First-principles data

triclinic Ba3Si2B6O16 [P-1]
functional: DFT-r2SCAN
5p orbital population per Ba atom (occupied states): 5.9
occupied Ba 5p band center relative to the valence band maximum: -10.20 eV
3p orbital population per Si atom (occupied states): 1.0
occupied Si 3p band center relative to the valence band maximum: -5.13 eV
2p orbital population per B atom (occupied states): 1.1
occupied B 2p band center relative to the valence band maximum: -5.40 eV

BaYb2O4 [Pnma]
functional: DFT-r2SCAN
hole mass along the b-axis: 1.4 m_0
m*_h,∥c: 3.6 m_0
hole effective mass along the a axis: 6.4 m_0

In2BiS [R-3m]
functional: rMS-RPBEl
D(E) averaged from about 0.2 eV below to about 0.2 eV above E_F: 0.527 states/eV per atom

cubic Nb6NiRh [Pm-3]
functional: DFT-r2SCAN
unscreened plasma frequency: 2.78 eV
rms Fermi velocity ⟨v_F²⟩^(1/2): 2.49 ×10⁵ m/s
ρ_0λ product: 18.5 ×10⁻¹⁶ Ω m²

rhombohedral YMg2Cr3S8 [R-3m]
functional: DFT-r2SCAN
minimum magnesium–sulfur bond distance d_min: 2.42 Å
minimum chromium–sulfur bond distance d_min: 2.44 Å
minimum yttrium–sulfur bond distance d_min: 2.67 Å

rhombohedral La2(SO4)3 [R-3c]
functional: r2SCAN shifted to the HSE06 gap
absorption threshold for vertical transitions at α = 1 μm⁻¹: 7.51 eV
calculated optical absorption onset relative to E_g: 0.07 eV
absorption threshold for vertical transitions at α = 10 μm⁻¹: 7.57 eV
direct contribution to the absorption coefficient at 589 nm: 0.00 per μm
maximum theoretical PV efficiency for a 0.5-micrometer-thick absorber (direct absorption only): 0.0 %

tetragonal spinel ZnMn2O4, absolute temperature 300 K
functional: r2SCAN+U
lattice contribution to the thermal conductivity: 20 W/(m K)
lattice contribution to thermal conductivity in the isotopically pure limit: 20 W/(m K)
lattice thermal conductivity including grain-boundary scattering (100 nm grains): 9.5 W/(m K)
thermal diffusivity due to phonons: 6.7 mm²/s
isochoric volumetric heat capacity: 2.92 MJ/(m³ K)
anharmonic linewidth/frequency (heat-capacity-weighted, %): 1.4

Rb2ZnI4 [P21/m]
functional: DFT-HSE06
calculated minimum direct energy gap: 4.16 eV
calculated energy gap including spin-orbit interaction: 3.91 eV
calculated smallest same-k valence-to-conduction gap with SOC: 3.91 eV

TiAlSi [P-62m]
functional: PET-OMAD-S (machine-learned potential)
G_H: 64.48 GPa
E_VRH: 166.0 GPa
elastic constant C11: 223.3 GPa
elastic constant C12: 100.2 GPa
elastic constant C13: 81.77 GPa
elastic constant C33: 200.2 GPa

cubic LiI
functional: PBE0
elastic constant C33: 34.4 GPa
elastic constant C44: 15.2 GPa
elastic constant C66: 15.2 GPa
expt.: C44 = 14.07 GPa (NaCl type, single crystal, 295 K)

trigonal BaTi(AsO4)2 [P-3]
functional: DFT-r2SCAN
minimum arsenic–oxygen bond distance d_min: 1.66 Å
minimum titanium–oxygen bond distance d_min: 1.94 Å
minimum barium–oxygen bond distance d_min: 2.98 Å

monoclinic La4ZnIn [C2/m]
functional: DFT-r2SCAN
density of states at the Fermi energy: 0.77 per eV per atom